Calculated properties

At the r²SCAN+rVV10 level, Li₄Sr₃Bi₄ (Immm, orthorhombic) shows a unit-cell volume (22 atoms) of 601.5 Å³ and a volume per atom of 27.34 Å³.

At the r²SCAN level, Mg5Y (P4/mmm) shows a unit-cell volume (6 atoms) of 144.8 Å³.

According to r²SCAN, URhGe (P6̄2m, hexagonal) has a unit-cell volume of 170.0 Å³ and a number of atoms in the cell of 9.

At the HSE06 level, rock-salt LiCl (Fm-3m) shows a volume of the conventional unit cell of 134.2 Å³ and a number of formula units Z of 4.

According to r²SCAN+D3(BJ), ZrTi₃S₈ (R3̄m, rhombohedral) has a cell volume (hexagonal axes, 36 atoms) of 743.2 Å³.

According to r²SCAN+D3(BJ), InScGaB₂N₅ (Cm, monoclinic) has a unit cell volume (Z = 2) of 198.4 Å³.

At the r²SCAN level, Ca₅CuAg₄ (P4/mmm, tetragonal) shows a cell volume of 244.1 Å³, a number of atoms in the cell of 10 and a volume per atom of 24.41 Å³.

According to r²SCAN+rVV10, KSiTe₂ (P4₂/n, tetragonal) has a cell volume of 1211 Å³, a number of formula units Z of 8 and a volume per atom of 37.83 Å³.

At the r²SCAN level, ZnPtTeO₆ (P3̄1c, trigonal) shows a conventional cell volume (Z = 2) of 203.2 Å³.

According to GGA-PBE, BaSr7Zn4S12 (Pm) has a unit cell volume of 587.4 Å³ and a number of formula units Z of 1.

At the HSE12s level, MnAgIn₂Te₄ (I4̄2m, tetragonal) shows a unit cell volume of 567.7 Å³ and a number of formula units Z of 2.

According to GGA-PBE, cubic SrHfO₃ has a unit cell volume of 70.79 Å³, a number of atoms in the cell of 5 and a volume per atom of 14.16 Å³.

According to GGA-PBEsol, ScAl₂N₃ (Cm, monoclinic) has a volume of the conventional unit cell of 273.3 Å³, a number of atoms in the cell of 24 and a volume per atom of 11.39 Å³.

According to mBEEF, AgLa₂Y (I4̄m2, tetragonal) has a volume of the unit cell of 237.4 Å³ and a number of atoms in the cell of 8.

According to GGA-PBE, cubic perovskite SrNbO₃ has a unit-cell volume (5 atoms) of 67.66 Å³.

According to MS2, zinc-blende SnC has a unit-cell volume (8 atoms) of 128.0 Å³ and a volume per atom of 16.00 Å³.

At the r²SCAN level, SrGeSe₃ (R32, rhombohedral) shows a unit cell volume (hexagonal axes) of 835.7 Å³, a number of formula units Z of 6 and a volume per atom of 27.86 Å³.

According to r²SCAN, SrTiF6 (Fm-3m) has a unit-cell volume of 630.4 Å³, a number of atoms in the cell of 32 and a volume per atom of 19.70 Å³.

At the GGA-PBEsol level, NaInB₂C₂ (P3̄m1, trigonal) shows a unit-cell volume of 65.00 Å³ and a number of formula units Z of 1.

According to MACE-MPA-0 (machine-learned potential), Pt₂ZnGe (P2₁/m, monoclinic) has a cell volume V (Z = 2) of 134.2 Å³.

At the GGA-PBEsol level, BaCuZnIn (R3m) shows a cell volume (hexagonal axes, Z = 3) of 303.1 Å³ and a volume per atom of 25.26 Å³.

At the PBE+D3 level, SiCO₄ (P2₁, monoclinic) shows a unit-cell volume (Z = 2) of 120.0 Å³.

At the SevenNet-l3i5+D3(BJ) (machine-learned potential) level, In₄Se₃S (P3m1, trigonal) shows a unit-cell volume (8 atoms) of 231.8 Å³.

According to r²SCAN, WPtCu (P4/nmm) has a volume of the conventional unit cell of 85.37 Å³, a number of formula units Z of 2 and a volume per atom of 14.23 Å³.

At the PET-OMAD-S (machine-learned potential) level, Cu₂GaAlSe₄ (I4̄, tetragonal) shows a conventional cell volume of 342.2 Å³, a number of formula units Z of 2 and a volume per atom of 21.39 Å³.

At the BEEF-vdW level, C15 ScNi₂ shows a unit cell volume of 334.6 Å³, a number of atoms in the cell of 24 and a volume per atom of 13.94 Å³.

According to r²SCAN, ScIn₂N₃ (Pnma, orthorhombic) has a volume of the conventional unit cell (Z = 4) of 333.4 Å³.

At the SCAN level, Pb2SSe (P4/mmm) shows a cell volume of 111.1 Å³ and a number of formula units Z of 1.

At the GGA-PBEsol level, LuB (P2₁/m, monoclinic) shows a unit cell volume (Z = 2) of 63.87 Å³.

According to MACE-MPA-0 (machine-learned potential), PtNiSi (Amm2, orthorhombic) has a volume of the conventional unit cell (Z = 6) of 238.1 Å³.

According to r²SCAN, La₃Hg₂ (I4/mmm, tetragonal) has a cell volume V (Z = 2) of 314.3 Å³.

At the PET-OMAD-S (machine-learned potential) level, Y₃Ag₂Al (P3̄m1, trigonal) shows a volume of the unit cell of 138.2 Å³ and a number of formula units Z of 1.